Computed values

According to r2SCAN meta-GGA, Rh3InSnS2 (R-3m) has a L* of 74, a CIELAB a* of 7, a CIELAB b* of 7 and a C*ab of 10.
At the r2SCAN meta-GGA level, Al4Zn3Ba2Ge (P-4m2, #115) shows a L* of 79, a CIELAB a* of 2, a CIELAB b* of -2 and a C*ab of 3.
At the r2SCAN meta-GGA level, ZnRhFeTa (F-43m, #216) shows a L* of 76, a CIELAB a* of 3, a CIELAB b* of -1 and a C*ab of 3.
According to r2SCAN meta-GGA, Al5Ir6Hf (Immm, #71) has a L* of 74, a CIELAB a* of 2, a CIELAB b* of 6 and a C*ab of 6.
At the r2SCAN meta-GGA level, Sc2Au4Zn5 (Fmmm) shows a L* of 80, a CIELAB a* of 1, a CIELAB b* of 6 and a C*ab of 6.
At the r2SCAN meta-GGA level, PdRuLa2N (P4/mmm, #123) shows a L* of 78, a CIELAB a* of 0.00, a CIELAB b* of 11 and a C*ab of 11.
According to r2SCAN meta-GGA, Al2IrCo (Fm-3m, #225) has a L* of 75.
At the r2SCAN meta-GGA level, NbTiB3 (Cmcm, #63) shows a L* of 77, a CIELAB a* of -1, a CIELAB b* of 2 and a C*ab of 2.
According to r2SCAN meta-GGA, Ni9WSc2 (P4/mmm, #123) has a L* of 83, a CIELAB a* of -2, a CIELAB b* of 0.00 and a C*ab of 2.
According to r2SCAN meta-GGA, beta-thorium diarsenide has a L* of 64, a CIELAB a* of 7, a CIELAB b* of -10 and a C*ab of 12.
At the r2SCAN meta-GGA level, CoMo2 (I4/mcm, #140) shows a L* of 82, a CIELAB a* of 0.00, a CIELAB b* of 1 and a C*ab of 1.
According to r2SCAN meta-GGA, ReSrO2N (Pmma, #51) has a L* of 67, a CIELAB a* of 0.00, a CIELAB b* of 5 and a C*ab of 5.